DFT results

We ran HSE06, as a correction to r2SCAN+rVV10 on ilmenite BiNaO3(0001) surface (atoms: as cut) and found that its surface ionisation energy calculated with HSE06 is 5.90 eV and its surface EA (HSE06) is 3.21 eV.